First-principles data

## cubic ordered Zr0.5Ti0.5Co in Fm-3m
r2SCAN meta-GGA results
cell volume V: 239.8 Å³
number of atoms in the cell: 16
volume per atom: 14.99 Å³

## Ni2Ga3 in P-3m1
r2SCAN meta-GGA results
unit-cell volume: 67.95 Å³
number of formula units Z: 1

## tetragonal PtCo5Mn2 in P4/mmm
PET-OMat-S (machine-learned potential) results
volume of the conventional unit cell (8 atoms): 91.23 Å³

## elpasolite NaCs2SbCl6
r2SCAN+rVV10 results
cell volume V (Z = 4): 1213 Å³
volume per atom: 30.32 Å³